Simulation summary

Task: estimate the a learned potential, harmonic, on a structure that the potential relaxed and DFT didn't result for pseudobrookite TiSc₂O₅.
Answer: upper-to-lower edge frequency ratio of the lowest phonon band gap (machine-learning potential, 1 if no gap) 1, ZPE (MLIP) 73.8 meV atom⁻¹ and vibrational entropy at 298 K from a machine-learning potential 126.4 J/(mol K)